Simulation summary

With r2SCAN, we obtain for NaLa2(CO3)3F [P-6m2] (at 300 K) a lattice thermal conductivity κL of an individual 100 nm crystallite along the a axis of 2.0 W/m·K and a b-axis lattice thermal conductivity of a single 100 nm grain of 2.0 W/m·K. With r2SCAN, we obtain for monoclinic Ca2Ni2P [C2/c] an ωp of 2.56 eV, a vF,rms of 2.93 ×10⁵ m/s, a resistivity–mean free path product (ρλ) of 24.5 ×10⁻¹⁶ Ω m², a plasma frequency along the direction where it is lowest of 1.28 eV, a plasma frequency along the direction where it is highest of 4.04 eV and a best-axis ρλ of 10.5 ×10⁻¹⁶ Ω m². With LDA, we obtain for trigonal NiRhF6 [P-3] (remark: doubtful: it includes the strain energy of another functional's geometry) an E_form of -1.84 eV atom⁻¹. With r2SCAN+rVV10, we obtain for monoclinic La4SbAsS2 [P2/m] an imaginary part of the dielectric constant due to interband transitions at 0.5 eV of 18, an imaginary part of the dielectric constant due to interband transitions at 0.75 eV of 6.3, an imaginary part of the dielectric constant due to interband transitions at 1 eV of 3.2, an imaginary part of the dielectric constant due to interband transitions at 1.25 eV of 1.7, an imaginary part of the dielectric constant due to interband transitions at 1.5 eV of 1.2 and an imaginary part of the dielectric constant due to interband transitions at 2 eV of 4.2. Calculations on tetragonal Y2VIr4Ge3 [P-4m2] with r2SCAN yield an atomic volume of 17.6 Å³ per atom. Calculations on trigonal NiRhZn [P-3m1] with r2SCAN yield a free-carrier plasma energy without interband screening of 3.97 eV, a lowest bare plasma energy over all polarisations of 3.84 eV, a lowest plasmon frequency of 13.43 eV, a −Re(ε)/Im(ε) at a wavelength of 633 nm of 0.20, a solar energy absorption of an opaque layer of 36 % and a visible transmittance T_vis at a film thickness of 10 nm of 18 %. Calculations on WAlB [Cmcm] with r2SCAN yield an imaginary part of the dielectric constant due to interband transitions at 3 eV of 18 and an imaginary part of the dielectric constant due to interband transitions at 5 eV of 18. With r2SCAN with HSE06 band edges, we obtain for Li on Zn's site in Zn4BeS5 [I-4m2] (site 4e at 0 0 0.2, in the growth that favours it most) (remark: further charges may be stable) a formation energy at the VBM for charge state +1 of 1.44 eV, a formation energy at the VBM for charge state 0 of 1.24 eV and a formation energy at the VBM for charge state -1 of 1.54 eV. With r2SCAN, we obtain for trigonal ordered Mg0.5Zn0.5O [P3m1] (remark: signs depend on the cell's orientation) a purely electronic Pockels coefficient r13 of -0.45 pm/V, a purely electronic Pockels coefficient r51 of -0.43 pm/V, a purely electronic Pockels coefficient r22 of 0.60 pm/V and a purely electronic Pockels coefficient r33 of 0.75 pm/V. With r2SCAN+U, we obtain for Ba2LaPuO6 [P21/c] an E_above_hull of 0.0 meV atom⁻¹ and a crystal density of 7.18 g/cm3. With r2SCAN, we obtain for tetragonal Ta3VMn4 [P4/mmm] a site-projected magnetic moment of V of -1.88 μ_B. Calculations on monoclinic ordered PbS0.5Se0.5 [C2/m] (-3% equibiaxial strain in (001)) with PBEsol yield an E_strained − E_unstrained of 16.43 meV atom⁻¹ and an average in-plane normal stress (+ tensile, − compressive) of -3.331 GPa. With PET-MAD-S 1.6 (machine-learned potential), we obtain for tetragonal Ca3CuAg2 [P4/mmm] a C44 of 21.04 GPa, a Poisson's ratio from the Hill-averaged bulk and shear moduli of 0.315, an isotropic aggregate VP of 3.828 km/s, a polycrystalline transverse sound velocity of 1.990 km/s and a Debye temperature ΘD from the average sound velocity of 230.1 K. With HSE06, we obtain for vacancy-assisted diffusion of substitutional O on F sites in orthorhombic YF3 (q = 0) an Em (3D) of 0.48 eV and a highest TS energy among impurity hops of 0.50 eV. With HSE06, we obtain for the B_Ga–B_Ga complex in GaN (remark: shallow levels aren't counted) a most positive stable charge state of 1 e and a most negative stable charge state of 0 e. Calculations on cubic ZrNiIrSn [F-43m] with r2SCAN yield an atomic volume of 16.6 Å³ per atom.